formula; space group; functional; result
ZrSi4C5; P3m1; optB88-vdW; "unit cell volume (10 atoms) 115.8 Å³; volume per atom 11.58 Å³"
CuNb4Te2Se6; C2/m; r2SCAN+D4; "unit cell volume (26 atoms) 577.5 Å³; volume per atom 22.21 Å³"
CsRbSc6Hf8N16; P2/m; DFT-r2SCAN; "unit cell volume 405.8 Å³; number of formula units Z 1"
Hf2SnSiO8; Imm2; SevenNet-0+D3(BJ) (machine-learned potential); unit cell volume (24 atoms) 271.4 Å³
Cu2Al2Te3Se; C2; r2SCAN+rVV10; "unit cell volume 408.8 Å³; number of formula units Z 2"
TiFeCuAl; F-43m; DFT-r2SCAN; unit cell volume (Z = 4) 210.4 Å³
LiAgAl2Se4; I-4; BEEF-vdW; "unit cell volume 396.3 Å³; number of atoms in the cell 16"
SrAlAuS3; Cmcm; r2SCAN+SOC; "unit cell volume 528.8 Å³; number of atoms in the cell 24"
sodium manganese trifluoride; I4/mcm; r2SCAN+U; unit cell volume (Z = 4) 265.6 Å³
CsNiWBr6; F-43m; r2SCAN+rVV10; unit cell volume (36 atoms) 1104 Å³
YSc2In2N5; R3m; DFT-PBE; "unit cell volume (hexagonal axes) 383.0 Å³; number of formula units Z 3"
Sr2AlCrO5; Ima2; DFT-r2SCAN; "unit cell volume (36 atoms) 461.9 Å³; volume per atom 12.83 Å³"